Simulation summary

Formula; Space group; Case; Method; Thermopower at 900 K for a doping level of 1e+18 cm⁻³ [μV/K]; Thermopower at 900 K for a doping level of 1e+19 cm⁻³ [μV/K]; Thermopower at 900 K for a doping level of 1e+20 cm⁻³ [μV/K]; Thermopower at 900 K for a doping level of 1e+21 cm⁻³ [μV/K]
Sr3(BO3)2; R-3c; holes; HSE06 with spin–orbit coupling; 807; 609; 410; 212